| compound | space group | functional | remark | result |
|---|---|---|---|---|
| LuCr4Cu3O12 | Im-3 | HSE06 | doubtful; another spin order may be lower | total spin moment 6.0 μB per formula unit |
| 2H-VTe₂ | - | HSE06+D3(BJ) | other calculations of this phase find no net moment | magnetic moment 0.99 μB/formula unit |
| tetragonal TiSnO3 | P4mm | r2SCAN+U+rVV10 | - | net moment 0.00 μB/formula unit |
| Co₅GaB₂ | Immm | r2SCAN | - | net moment 6.03 μB/formula unit |
| MnNi₃GaSi | Pmma | PBE | - | magnetic moment per formula unit 0.00 μB |
| CrGe₂SeS₂ | Immm | SCAN | another spin order may be lower | net magnetic moment 4.00 μB/formula unit |
| CsAuICl2 | I4/mmm | r2SCAN | - | total spin moment 0.00 μB/formula unit |
| RuYF6 | R-3m | WC | another spin order may be lower | total magnetic moment per formula unit 1.00 μB |
| ScIn₃ | I4/mmm | r2SCAN | - | total spin moment per formula unit 0.00 μB |
| Gd₂NiCuIn | Amm2 | r2SCAN | - | total magnetic moment 0.00 μB per formula unit |
| HfMnRhFe | F-43m | OFR2 | another spin order may be lower | net moment 4.39 μB/formula unit |
| LiAg₂SbS₄ | Pmn2₁ | r2SCAN | - | net moment per formula unit 0.00 μB |
| Ti2SnGeO6 | R3 | r2SCAN+rVV10 | - | total magnetic moment 0.00 μB per formula unit |
| Rb₂KMnF₆ | I4/mmm | r2SCAN | - | total magnetic moment 4.0 μB/formula unit |
| Sr₂FeMoO₆ | P4/mmm | PBEsol | other calculations of this phase find no net moment | magnetic moment 3.28 μB per formula unit |
| Na₁₁Pt₂Au₇ | Cm | PBEsol | - | magnetic moment 0.00 μB per formula unit |
| Mo₂C | P-31m | r2SCAN | - | magnetic moment 0.00 μB/formula unit |
| NaFeS₂ | Pna2₁ | r2SCAN | - | magnetic moment 0.00 μB/formula unit |
| Rh₂Pt₆B | P6₃/mmc | r2SCAN | - | total spin moment per formula unit 1.04 μB |
| Cd₂Sb₂O₇ | Fd-3m | r2SCAN | - | total spin moment 0.00 μB/formula unit |
| YPd₈Cu₄ | I4/mmm | r2SCAN | - | magnetic moment 0.00 μB per formula unit |
| MgHf₂ | P-3m1 | r2SCAN+rVV10 | - | magnetic moment per formula unit 0.00 μB |
| NaLiCl₂ | Pna2₁ | r2SCAN | - | total spin moment 0.00 μB/formula unit |
| MgMn2O4 | R3m | LDA | not the ground state | net moment 6.70 μB/formula unit |
| CsBiO(SO₄) | P-1 | r2SCAN | - | magnetic moment 0.00 μB per formula unit |
| TaNb₂C₂ | R-3m | r2SCAN | - | magnetic moment per formula unit 0.00 μB |
| Mn₇Ge₂ | P-3m1 | PBE | - | magnetic moment 4.20 μB/formula unit |
| MnTeO3 | Pnma | r2SCAN+U | - | net moment 0.00 μB/formula unit |
| WMo2VS8 | P3m1 | PBE+D3(BJ) | another spin order may be lower | total magnetic moment 0.75 μB per formula unit |
| Ti₂Ru₃IrCo₂ | Pmm2 | r2SCAN | another spin order may be lower | net magnetisation per formula unit 4.26 μB |
| Ba₂UCuO₆ | I4/mmm | MS1 | other calculations of this phase find no net moment | total spin moment 1.0 μB/formula unit |
| L12 MnPt3 | Pm-3m | PBEsol | - | total magnetic moment 4.24 μB per formula unit |